Computed values

1. AcPo (Fm$\bar{3}$m, #225): PBE E$_f$ -1.2 eV atom⁻¹
2. Chevrel MgMo$_6$Se$_8$: r²SCAN E$_f$ -0.7 eV atom⁻¹